r2SCAN+SOC predicts that holes in YVO4 (I41/amd) has a highest power factor over relaxation time (300 K) of 14 ×10¹⁰ W/(m K² s), a highest power factor over relaxation time (600 K) of 37 ×10¹⁰ W/(m K² s) and a highest power factor over relaxation time (900 K) of 51 ×10¹⁰ W/(m K² s).
r2SCAN+SOC predicts that holes in Ga4Sb3As (P-43m) (remark: The undoped crystal's own electrons and holes change the coefficient by 10 μV/K or more up to 10¹⁹ per cm³ at 300 K, up to 10¹⁹ at 600 K and up to 10²⁰ at 900 K, and the second set's often at heavier doping and lower temperature too. Those values, of which some even have their sign reversed, hang on the overlap, and on giving electrons and holes the same relaxation time. r2SCAN can close a real gap. HSE06 gives these bands a gap of 0.27 eV) has a highest power factor over relaxation time (300 K) of 4.2 ×10¹⁰ W/(m K² s), a highest power factor over relaxation time (600 K) of 16 ×10¹⁰ W/(m K² s) and a highest power factor over relaxation time (900 K) of 36 ×10¹⁰ W/(m K² s).
HSE06+SOC predicts that p-type conduction in Ge(SO4)2 (C2/c) (remark: The holes are so heavy that they may hop rather than move in bands, which the calculation assumes) has a highest power factor over relaxation time (300 K) of 7.8 ×10¹⁰ W/(m K² s), a highest power factor over relaxation time (600 K) of 9.3 ×10¹⁰ W/(m K² s) and a highest power factor over relaxation time (900 K) of 9.6 ×10¹⁰ W/(m K² s).
r2SCAN+SOC predicts that holes in MgCd3Te4 (I-42m) has a highest power factor over relaxation time (300 K) of 6.4 ×10¹⁰ W/(m K² s), a highest power factor over relaxation time (600 K) of 18 ×10¹⁰ W/(m K² s) and a highest power factor over relaxation time (900 K) of 34 ×10¹⁰ W/(m K² s).
HSE06+SOC gives n-type carriers in Ba2Ta2O7 (C2/m) a highest power factor over relaxation time (300 K) of 3.0 ×10¹⁰ W/(m K² s), a highest power factor over relaxation time (600 K) of 8.3 ×10¹⁰ W/(m K² s) and a highest power factor over relaxation time (900 K) of 14 ×10¹⁰ W/(m K² s).
HSE06+SOC predicts that n-type carriers in Ca2HfO4 (Pbam) has a highest power factor over relaxation time (300 K) of 3.7 ×10¹⁰ W/(m K² s), a highest power factor over relaxation time (600 K) of 10 ×10¹⁰ W/(m K² s) and a highest power factor over relaxation time (900 K) of 19 ×10¹⁰ W/(m K² s).
HSE06+SOC predicts that n-type carriers in Tl2PbZrS4 (C2/c) has a highest power factor over relaxation time (with a coefficient of at least 100 microvolt per K, 300 K) of 2.5 ×10¹⁰ W/(m K² s) and a highest power factor over relaxation time (with a coefficient of at least 100 microvolt per K, 600 K) of 7.2 ×10¹⁰ W/(m K² s).
r2SCAN+SOC predicts that p-type conduction in Tl2HgGeTe4 (I-42m) (remark: The undoped crystal's own electrons and holes change the coefficient by 10 μV/K or more up to 10¹⁹ per cm³ at 300 K, up to 10²⁰ at 600 K and up to 10²⁰ at 900 K, and the second set's often at heavier doping and lower temperature too. Those values, of which some even have their sign reversed, hang on the gap, and on giving electrons and holes the same relaxation time. r2SCAN usually makes a gap too narrow. HSE06 gives these bands a gap of 0.32 eV) has a highest power factor over relaxation time (with a coefficient of at least 100 microvolt per K, 300 K) of 3.5 ×10¹⁰ W/(m K² s) and a highest power factor over relaxation time (with a coefficient of at least 100 microvolt per K, 600 K) of 8.2 ×10¹⁰ W/(m K² s).
HSE06+SOC gives n-type carriers in YScIn2O6 (R3) a highest power factor over relaxation time (300 K) of 2.6 ×10¹⁰ W/(m K² s), a highest power factor over relaxation time (600 K) of 7.1 ×10¹⁰ W/(m K² s) and a highest power factor over relaxation time (900 K) of 13 ×10¹⁰ W/(m K² s).
HSE06+SOC predicts that n-type carriers in Rb2PbCr2O8 (R-3m) has a highest power factor over relaxation time (300 K) of 7.8 ×10¹⁰ W/(m K² s), a highest power factor over relaxation time (600 K) of 15 ×10¹⁰ W/(m K² s) and a highest power factor over relaxation time (900 K) of 21 ×10¹⁰ W/(m K² s).
r2SCAN+SOC gives p-type conduction in Ba3BN3 (P4/mmm) (remark: The undoped crystal's own electrons and holes change the coefficient by 10 μV/K or more up to 10¹⁸ per cm³ at 600 K and up to 10¹⁹ at 900 K, and the second set's often at heavier doping and lower temperature too. Those values hang on the gap, and on giving electrons and holes the same relaxation time. r2SCAN usually makes a gap too narrow. HSE06 gives these bands a gap of 1.31 eV) a highest power factor over relaxation time (with a coefficient of at least 100 microvolt per K, 300 K) of 16 ×10¹⁰ W/(m K² s).
r2SCAN+SOC predicts that n-type carriers in ordered GeSe0.2S0.8 (C2/m) (remark: The undoped crystal's own electrons and holes change the coefficient by 10 μV/K or more up to 10¹⁹ per cm³ at 300 K, up to 10¹⁹ at 600 K and up to 10²⁰ at 900 K, and the second set's often at heavier doping and lower temperature too. Those values, of which some even have their sign reversed, hang on the gap, and on giving electrons and holes the same relaxation time. r2SCAN usually makes a gap too narrow. HSE06 gives these bands a gap of 0.14 eV) has a highest power factor over relaxation time (300 K) of 14 ×10¹⁰ W/(m K² s), a highest power factor over relaxation time (600 K) of 57 ×10¹⁰ W/(m K² s) and a highest power factor over relaxation time (900 K) of 120 ×10¹⁰ W/(m K² s).
r2SCAN+SOC predicts that n-type carriers in ZnGa2Se4 (P-42m) has a highest power factor over relaxation time (with a coefficient of at least 100 microvolt per K, 300 K) of 1.6 ×10¹⁰ W/(m K² s), a highest power factor over relaxation time (with a coefficient of at least 100 microvolt per K, 600 K) of 10 ×10¹⁰ W/(m K² s) and a highest power factor over relaxation time (with a coefficient of at least 100 microvolt per K, 900 K) of 27 ×10¹⁰ W/(m K² s).
HSE06+SOC predicts that n-type carriers in Ba2B10O17 (P-1) has a highest power factor over relaxation time (300 K) of 2.2 ×10¹⁰ W/(m K² s).
r2SCAN+SOC gives n-type carriers in PrP5 (P21/m) (remark: The undoped crystal's own electrons and holes change the coefficient by 10 μV/K or more up to 10¹⁸ per cm³ at 300 K, up to 10¹⁹ at 600 K and up to 10²⁰ at 900 K, and the second set's often at heavier doping and lower temperature too. Those values hang on the gap, and on giving electrons and holes the same relaxation time. r2SCAN usually makes a gap too narrow. In the DFT code and without spin-orbit coupling, HSE06 gives these bands a gap of 0.53 eV) a highest power factor over relaxation time (300 K) of 3.4 ×10¹⁰ W/(m K² s), a highest power factor over relaxation time (600 K) of 9.9 ×10¹⁰ W/(m K² s) and a highest power factor over relaxation time (900 K) of 19 ×10¹⁰ W/(m K² s).
r2SCAN+SOC gives p-type conduction in Ag2CdSnTe2Se2 (Fmm2) (remark: The undoped crystal's own electrons and holes change the coefficient by 10 μV/K or more up to 10¹⁹ per cm³ at 300 K, up to 10²⁰ at 600 K and up to 10²⁰ at 900 K, and the second set's often at heavier doping and lower temperature too. Those values, of which some even have their sign reversed, hang on the gap, and on giving electrons and holes the same relaxation time. r2SCAN usually makes a gap too narrow. HSE06 gives these bands a gap of 0.35 eV) a highest power factor over relaxation time (300 K) of 13 ×10¹⁰ W/(m K² s), a highest power factor over relaxation time (600 K) of 33 ×10¹⁰ W/(m K² s) and a highest power factor over relaxation time (900 K) of 48 ×10¹⁰ W/(m K² s).